{"compound": "C₁₄H₂₄CuN₂O₁₀S₄", "space_group": "P-1, No. 2", "method": "DFT-HSE06", "calculated smallest direct band-gap energy Eg,dir [eV]": 4.30}
{"compound": "HfZr₂N₄ (hafnium zirconium nitride)", "space_group": "Pnma, No. 62", "method": "DFT-HSE06", "calculated smallest direct band-gap energy Eg,dir [eV]": 2.02, "mass density [g/cm^3]": 8.12, "energy above the lowest-energy combination of other phases [meV atom⁻¹]": -7}
{"compound": "SnMn₆Po₄", "space_group": "I4/mmm, No. 139", "method": "r2SCAN+rVV10", "calculated smallest direct band-gap energy Eg,dir [eV]": 0.78}
{"compound": "K₂Sr₃Br₈ (potassium strontium bromide)", "space_group": "C2/m, No. 12", "method": "DFT-HSE06", "calculated smallest direct band-gap energy Eg,dir [eV]": 5.77, "calculated band gap with SOC [eV]": 5.66}